Simulation summary

compound, symmetry, method, remark, magnetic moment per formula unit [μB]
EuMnO2, R-3m, PBE, not the ground state, 11.48
monoclinic HLu2NbO6, P21, r2SCAN, -, 0.00
orthorhombic CsNO3, Pmmn, rev-vdW-DF2, -, 0.00
tetragonal NiPt8, I4/mmm, r2SCAN, -, 2.84
rhombohedral O6TiY3, R3, HSE06, another spin order may be lower, 1.0
hexagonal AsLiNi, P63/mmc, r2SCAN, -, 0.00
monoclinic Cr5RbS8, C2/m, PBEsol, other calculations of this phase find no net moment, 14.95
hexagonal AuCo2NaO4, P-6m2, r2SCAN+U, -, 0.00
tetragonal SSeZn2, I-42d, HSEsol, -, 0.00
orthorhombic As2Fe8PSb, Imm2, r2SCAN, another spin order may be lower, 21.79
Na2ZnCl4, Pnma, r2SCAN, -, 0.00
monoclinic CoMgO6Sm2, P21/c, r2SCAN+U, 4f moments left out, 0.00
rhombohedral As2CaCuY, R3m, r2SCAN, -, 0.00
tetragonal Pd2SnU2, P4/mbm, HSE12, other calculations of this phase find no net moment, 4.54
tetragonal HgMgS2, I-42d, r2SCAN+rVV10, -, 0.00
B2 LuIr, Pm-3m, LDA, -, 0.00
Na2Sn(C2O4)2, C2/c, r2SCAN, -, 0.00
Fe6Cu3PdIr2, P4/mmm, r2SCAN, another spin order may be lower, 18.83
tetragonal Cl4Te4Zn, I-4, r2SCAN+D4, -, 0.00
SrTi2O5, Pbam, r2SCAN, -, 0.00
orthorhombic Fe5MnNi2, Pmmm, PBEsol, another spin order may be lower, 16.70
CsCl-type AuTm, -, optPBE-vdW, other calculations of this phase find no net moment, 1.30
monoclinic AgAsS2, C2/c, PBE, -, 0.00
tetragonal AlCo2Cu, I4/mmm, PBEsol+SOC, -, 2.10
CuHgBeAlTe4, I-4, r2SCAN+rVV10, -, 0.00
orthorhombic AsNi5, Cmmm, r2SCAN, -, 2.06
orthorhombic Co7Pd, Imm2, PBEsol, another spin order may be lower, 11.74
triclinic Br3Cl3OP2, P-1, r2SCAN+D4, -, 0.00
cubic F3LiMn, Pm-3m, r2SCAN+U, -, 0.00
trigonal Au3Cl6Fe, P-31m, r2SCAN+U+rVV10, -, 0.00
MnSi2, Fm-3m, r2SCAN, another spin order may be lower, 2.14
monoclinic Ge3SSe2, C2/m, HSE06+D3, -, 0.00